Simulation summary

DFT-PBEsol run on trigonal Cr4Zn2CAs (P-3m1, #164) finished: cell volume V = 95.12 Å³, number of formula units Z = 1